crystal  symmetry  system  functional  result
V4Zn5  I4/mmm, No. 139  (100) slab, top layer 2 Zn, then V  r²SCAN  out-of-plane displacement of outer zinc atoms (positive away from the slab centre) -0.07 Å
Mn3Ni  P63/mmc, No. 194  (0001) slab, top layer Mn3Ni, then Mn3Ni  r²SCAN  out-of-plane displacement of outer manganese atoms (positive away from the slab centre) 0.03 Å; out-of-plane displacement of outer nickel atoms (positive away from the slab centre) -0.12 Å
Ti2Co3Ga  P-3m1, No. 164  (11-20) slab, top layer Ti2Co3Ga, then Ti2Co3Ga  r²SCAN  out-of-plane displacement of outer cobalt atoms (positive away from the slab centre) -0.11 Å; out-of-plane displacement of outer gallium atoms (positive away from the slab centre) 0.02 Å
Sc2CuAu3  P4mm, No. 99  (110) slab, top layer Sc2CuAu3, then Sc2CuAu3  r²SCAN  out-of-plane displacement of outer scandium atoms (positive away from the slab centre) 0.03 Å; out-of-plane displacement of outer copper atoms (positive away from the slab centre) -0.16 Å
Bi2NiCoO6  P21/c  (010) surface, ending in O over O and Bi  r²SCAN  out-of-plane displacement of outer oxygen atoms (positive away from the slab centre) -0.37 Å
Ag2NiCr2S6  C2/m  (100) surface, ending in S over 2 S  r²SCAN  out-of-plane displacement of outer sulfur atoms (positive away from the slab centre) 0.07 Å
ZnFeIrO6  P-31c, No. 163  (10-10) slab, top layer FeO2 (out of FeIrO4), then IrO2 (out of FeIrO4) and Zn2O4  r²SCAN  out-of-plane displacement of outer oxygen atoms (positive away from the slab centre) 0.00 Å; out-of-plane displacement of outer iron atoms (positive away from the slab centre) -0.31 Å
BiSb3Te3  R-3m, No. 166  (0001) slab, top layer Te, then Bi  r²SCAN+rVV10  out-of-plane displacement of outer tellurium atoms (positive away from the slab centre) 0.01 Å
Ba3ZrS5  I4/mcm, No. 140  (110) slab, top layer half a plane of Ba2S2, then BaS2  r²SCAN+rVV10  out-of-plane displacement of outer sulfur atoms (positive away from the slab centre) 0.01 Å; out-of-plane displacement of outer barium atoms (positive away from the slab centre) -0.34 Å
Nb3As  P42/n, No. 86  (100) slab, top layer Nb, then As  r²SCAN  out-of-plane displacement of outer niobium atoms (positive away from the slab centre) -0.47 Å
CaYAuTe3  P21/m, No. 11  (10-1) slab, top layer Ca, then Te  r²SCAN+rVV10  out-of-plane displacement of outer calcium atoms (positive away from the slab centre) -0.67 Å
Sr2SnS5  P21212, No. 18  (041) slab, top layer S (out of SnS5), then Sr4S3, 2 S, SnS4 (out of SnS5) and Sn  r²SCAN  out-of-plane displacement of outer sulfur atoms (positive away from the slab centre) -0.07 Å
Ba2UO2(PO4)2  P-1  (001) surface, ending in P over O  r²SCAN  out-of-plane displacement of outer phosphorus atoms (positive away from the slab centre) -0.82 Å
SrTiPt2Al  I-4m2, No. 119  (001) slab, top layer half a plane of Sr, then Pt  r²SCAN  out-of-plane displacement of outer strontium atoms (positive away from the slab centre) -0.02 Å
L12 TaRh3  -  (111) slab, top layer TaRh3, then TaRh3  r²SCAN  out-of-plane displacement of outer tantalum atoms (positive away from the slab centre) -0.16 Å; out-of-plane displacement of outer rhodium atoms (positive away from the slab centre) -0.04 Å
GaAlSb2  P-4m2, No. 115  (112) slab, top layer GaAlSb2, then GaAlSb2  r²SCAN+rVV10  out-of-plane displacement of outer antimony atoms (positive away from the slab centre) 0.27 Å; out-of-plane displacement of outer gallium atoms (positive away from the slab centre) -0.52 Å; out-of-plane displacement of outer aluminum atoms (positive away from the slab centre) -0.51 Å
Sr2WO5  Pnma  (001) surface, ending in Sr over O  r²SCAN  out-of-plane displacement of outer strontium atoms (positive away from the slab centre) -0.29 Å
La2MoN4  P21/c  (010) surface, ending in N over La and LaN2  r²SCAN  out-of-plane displacement of outer nitrogen atoms (positive away from the slab centre) -0.26 Å
BaRh2P2  I4/mmm, No. 139  (103) slab, top layer Rh, then P  r²SCAN  out-of-plane displacement of outer rhodium atoms (positive away from the slab centre) -0.27 Å
La2Co3  Cmce, No. 64  (001) slab, top layer half a plane of Co, then La  r²SCAN  out-of-plane displacement of outer cobalt atoms (positive away from the slab centre) -0.94 Å
LaMg5Ir2  Immm, No. 71  (010) slab, top layer 2 Mg, then LaMgIr2  r²SCAN  out-of-plane displacement of outer magnesium atoms (positive away from the slab centre) 0.00 Å
BaZnGeSe4  Ama2  (010) surface, ending in Se over GeSe2 (out of ZnGeSe2), Zn (out of ZnGeSe2), Se and 2 Ba  r²SCAN+rVV10  out-of-plane displacement of outer selenium atoms (positive away from the slab centre) -0.14 Å
YRh3B2  P6/mmm, No. 191  (0001) slab, top layer half a plane of YB2, then 3 Rh  r²SCAN  out-of-plane displacement of outer yttrium atoms (positive away from the slab centre) -0.04 Å; out-of-plane displacement of outer boron atoms (positive away from the slab centre) -0.37 Å
Nb5Ga3  I4/mcm, No. 140  (100) slab, top layer Nb, then Ga  r²SCAN  out-of-plane displacement of outer niobium atoms (positive away from the slab centre) -0.32 Å
Na2TeO3  P21/c  (001) surface, ending in O (out of NaO2) over Te (out of TeO), O (out of TeO), NaO (out of NaO2), Na, Na, NaO2, TeO, TeO, NaO2 and Na  r²SCAN  out-of-plane displacement of outer oxygen atoms (positive away from the slab centre) -0.25 Å
RbSb2  C2/m, No. 12  (001) slab, top layer Sb, then Rb  r²SCAN+rVV10  out-of-plane displacement of outer antimony atoms (positive away from the slab centre) 0.11 Å
La5Sb3  P63/mcm, No. 193  (0001) slab, top layer half a plane of La, then La3Sb3  r²SCAN+rVV10  out-of-plane displacement of outer lanthanum atoms (positive away from the slab centre) -0.07 Å
Ba3V2O3S4  P63, No. 173  (11-20) slab, top layer Ba, then S  r²SCAN  out-of-plane displacement of outer barium atoms (positive away from the slab centre) -0.19 Å
Ni3(BO3)2  Pnnm  (001) surface, ending in Ni over 2 O  r²SCAN+U  out-of-plane displacement of outer nickel atoms (positive away from the slab centre) -0.24 Å
YFe2O4  R-3m, No. 166  (01-15) slab, top layer Fe, then O, O and Y  r²SCAN  out-of-plane displacement of outer iron atoms (positive away from the slab centre) -0.74 Å
stannite Cu2HgSiTe4  -  (101) slab, top layer half a plane of Hg, then Te  r²SCAN+rVV10  out-of-plane displacement of outer mercury atoms (positive away from the slab centre) -1.16 Å
MnIr5  P2/m  (001) surface, ending in 2 Ir over MnIr  r²SCAN  out-of-plane displacement of outer iridium atoms (positive away from the slab centre) -0.07 Å